Computed values

Calculations on valence-band holes in tetragonal copper(I) orthovanadate (Cu<sub>3</sub>VO<sub>4</sub>) (space group I-42m) with r2SCAN + SOC (remark: The undoped crystal's own electrons and holes change the coefficient by 10 μV/K or more up to 10²⁰ per cm³ at 600 K and up to 10²⁰ at 900 K, and the second set's often at heavier doping and lower temperature too. Those values, of which some even have their sign reversed, hang on the gap, and on giving electrons and holes the same relaxation time. r2SCAN usually makes a gap too narrow. HSE06 gives these bands a gap of 1.79 eV) yield a S at carrier concentration 1e+18 cm⁻³ and T = 300 K of 709 μV K⁻¹, a S at carrier concentration 1e+19 cm⁻³ and T = 300 K of 514 μV K⁻¹, a S at carrier concentration 1e+20 cm⁻³ and T = 300 K of 318 μV K⁻¹ and a S at carrier concentration 1e+21 cm⁻³ and T = 300 K of 141 μV K⁻¹.
Calculations on rhombohedral K<sub>4</sub>Np<sub>3</sub>PuSe<sub>8</sub> (space group R-3m) with r2SCAN+rVV10 yield an E<sub>VBM</sub> − E<sub>VBM</sub>(opposite spin) of 1.79 eV and an onset of opposite-spin states above the bottom of the conduction band of 0.85 eV.
Calculations on monoclinic C<sub>7</sub>H<sub>3</sub>Cl<sub>2</sub>N (space group C2/m) with r2SCAN yield a r2SCAN band gap without spin-orbit coupling of 3.36 eV.
Calculations on tetragonal Na<sub>2</sub>O<sub>6</sub>TaU (space group P4mm) with r2SCAN+U yield a nearest-neighbour bond length d(Ta–O) of 1.83 Å, a nearest-neighbour bond length d(U–O) of 2.10 Å and a nearest-neighbour bond length d(Na–O) of 2.56 Å.
Calculations on P6/mmm VB2(10-11) on P-6m2 WC(10-11) with r2SCAN+rVV10 yield a work of separation (WoS) of 6.22 J m-2, a d<sub>min</sub> (film–substrate) of 2.22 Å and a CPD of 0.55 eV.
With r2SCAN+rVV10, we obtain for triclinic C<sub>18</sub>H<sub>24</sub>CuN<sub>2</sub>O<sub>16</sub>S<sub>2</sub> (space group P-1) an energy above the ground-state hull of 182 meV/atom, a cohesive energy of 4.72 eV per atom and a density ρ of 1.88 g/cm³.
Calculations on CaCO3 (space group Imm2) with r2SCAN (remark: doubtful: two programs disagree under PBEsol) yield a calculated E<sub>g</sub> of 5.37 eV.
Calculations on rhombohedral AsInTeZn (space group R3m) with HSE06 + SOC yield a ratio of a-axis electrical conductivity to relaxation time at 600 K without doping of 0.0013 ×10¹⁸ per Ω m s, a ratio of a-axis electrical conductivity to relaxation time at 900 K without doping of 0.032 ×10¹⁸ per Ω m s, an intrinsic c-axis conductivity per unit relaxation time (σ<sub>c</sub>/τ) at T = 600 K of 0.00099 ×10¹⁸ per Ω m s and an intrinsic c-axis conductivity per unit relaxation time (σ<sub>c</sub>/τ) at T = 900 K of 0.024 ×10¹⁸ per Ω m s.
Calculations on tetragonal BaGaGeZn<sub>2</sub> (space group I-4m2) with PBEsol (remark: without LO-TO splitting) yield a maximum zone-center phonon frequency (no LO-TO splitting) of 171 1/cm.
Calculations on Sb-121 Mossbauer data on rhombohedral BBa<sub>2</sub>Pt<sub>6</sub>Sb (space group R-3m) with r2SCAN yield a Sb isomer shift relative to InSb of 2.93 mm/s, a Sb quadrupole interaction eQV_zz of 2.70 mm/s, a V<sub>zz</sub> at the Sb nucleus of -6.15 ×10²¹ V/m² and an EFG asymmetry parameter η at the Sb site of 0.00.
With r2SCAN, we obtain for tetragonal FeHf<sub>3</sub>Mn<sub>2</sub> (space group P4/mmm) a Mn-site μ<sub>spin</sub> magnitude (incl. SOC) of 2.96 Bohr magnetons and a Fe-site μ<sub>spin</sub> magnitude (incl. SOC) of 1.28 Bohr magnetons.
Calculations on the KI (110)/B<sub>6</sub>As (10-11) interface with r2SCAN+rVV10 with HSE06 band edges yield a valence-band edge of the film above that of the substrate of -0.69 eV and a conduction-band edge of the film above that of the substrate of 0.63 eV.
Calculations on non-crystalline Se<sub>0.81</sub>Sb<sub>0.13</sub>In<sub>0.06</sub> with r2SCAN+rVV10 (remark: a learned potential made the glass) yield a static permittivity ε<sub>s</sub> of 16.9.
Calculations on a C<sub>N</sub> center in monoclinic NOSe<sub>2</sub>Tb<sub>3</sub> (space group C2/m) with r2SCAN with HSE06 band edges (remark: 4f levels left out) yield an acceptor ionization energy (0/−1) of 1.56 eV and a (0/−1) thermodynamic transition level below the conduction band edge of 1.38 eV.
Calculations on monoclinic Ce<sub>3</sub>LiNa<sub>2</sub>S<sub>6</sub> (space group C2/m) with r2SCAN yield an effective valence band density of states (300 K) of 2.5e+21 cm^-3, an energy offset ΔE to the next same-spin valence band of 0.00 eV and an E<sub>VBM</sub> − E<sub>VBM</sub>(opposite spin) of 2.02 eV.
With r2SCAN, we obtain for Zr12AuIn3 (space group P4/mmm) an ε″ (interband, 0.5 eV) of 68, an ε″ (interband, 0.75 eV) of 70, an ε″ (interband, 1 eV) of 53, an ε″ (interband, 1.25 eV) of 41, an ε″ (interband, 1.5 eV) of 31 and an ε″ (interband, 2 eV) of 20.
With r2SCAN+rVV10, we obtain for Cr<sub>3</sub>C<sub>2</sub> (001)/AlInP<sub>2</sub> (112) [zincblende (110)] (remark: this method failed a lab check: work of separation) a work of separation (WoS) of 2.41 J m-2.
Calculations on tetragonal Ir<sub>3</sub>Ni (space group P4/mmm) (fixed Pt<sub>3</sub>Ni cell) with LDA+SOC yield a mean density of states in a window of roughly ±0.2 eV centred on E<sub>F</sub> of 1.310 states/eV per atom.
With r2SCAN with HSE06 band edges, we obtain for CaZr/a-SiO<sub>2</sub> (remark: a learned potential made the glass; doubtful) a Schottky barrier Φ<sub>p</sub> of 6.092 eV.
With r2SCAN+rVV10, we obtain for the 1T-TaS<sub>2</sub>–ML PdS<sub>2</sub> interface an ideal work of separation (unrelaxed) of 0.280 J m-2, an interfacial separation d<sub>int</sub> of 3.095 Å, a contact work function of 5.194 eV and a shift of the vacuum level caused by the 2D overlayer of -0.022 eV.
Calculations on rhombohedral Pb<sub>8</sub>SSe<sub>3</sub>Te<sub>4</sub> (space group R-3m) with r2SCAN+rVV10+SOC (remark: doubtful: it includes the strain energy of another functional's geometry) yield a formation energy per atom of -0.48 eV per atom.
With r2SCAN, we obtain for LiAc4PtO8 (space group Cmmm) a V<sub>zz</sub> at the Li nucleus of 0.35 ×10²¹ V/m², an EFG asymmetry parameter η at the Li site of 0.03, an absolute value of the nuclear quadrupole coupling constant of lithium of 0.341 MHz and a highest nuclear quadrupole resonance frequency of lithium of 0.170 MHz.
Calculations on trigonal Cl<sub>6</sub>RbScSn (space group P312) with r2SCAN+rVV10 yield a V<sub>zz</sub> at the Rb nucleus of -0.62 ×10²¹ V/m², an EFG asymmetry parameter η at the Rb site of 0.00, an absolute value of the nuclear quadrupole coupling constant of rubidium of 2.01 MHz, a highest nuclear quadrupole resonance frequency of rubidium of 1.01 MHz, a V<sub>zz</sub> at the Sc nucleus of -0.158 ×10²¹ V/m² and an EFG asymmetry parameter η at the Sc site of 0.00.
Calculations on B<sub>Mg</sub>-Sc<sub>Mg</sub> in magnesium monoxide (MgO) with PBE0 (remark: B_Mg–Sc_Mg(-2) has rearranged away from the named sites; some electrons of B_Mg(-2) may be the host's own) yield a binding energy for B<sub>Mg</sub>′′ + Sc<sub>Mg</sub><sup>×</sup> ⇌ (B<sub>Mg</sub>–Sc<sub>Mg</sub>)′′ (positive if bound) of 1.51 eV.